Formula, Symmetry, Functional, Spectral reflectance R(λ) at 450 nm [%], Spectral reflectance R(λ) at 550 nm [%], Spectral reflectance R(λ) at 633 nm [%], Spectral reflectance R(λ) at 650 nm [%]
SrNi2Ga9, P6/mmm, DFT-r2SCAN, 68, 68, 69, 70
Sr2AuZn, Amm2, DFT-r2SCAN, 49, 58, 70, 71
cubic Laves phase NpRu2, -, DFT-r2SCAN, 62, 65, 67, 67
Mn2GaB2, Cmmm, DFT-r2SCAN, 43, 46, 45, 46
Nb5S2, I4/mmm, r2SCAN+rVV10, 51, 57, 58, 59
Ca4Mg3, R-3, DFT-r2SCAN, 57, 61, 71, 73
HfZn12, I4/mmm, DFT-r2SCAN, 65, 60, 58, 58
MgPtAgZn, F-43m, DFT-r2SCAN, 41, 79, 90, 90
Ca2Mg3Zn, R-3m, DFT-r2SCAN, 61, 82, 85, 85
LiMgPtSn, F-43m, DFT-r2SCAN, 37, 11, 54, 65
Ag5Au7, C2/m, DFT-r2SCAN, 39, 86, 93, 93
YPd2Ga, P63/mmc, DFT-r2SCAN, 37, 47, 67, 68
Th3Co3Sb4, I-43d, DFT-r2SCAN, 47, 44, 46, 47
MgPt5Ge, P4/mmm, DFT-r2SCAN, 65, 61, 59, 60
SrCu2Ga3, P6/mmm, DFT-r2SCAN, 58, 58, 67, 69
MgGa7, Fm-3m, DFT-r2SCAN, 92, 90, 92, 92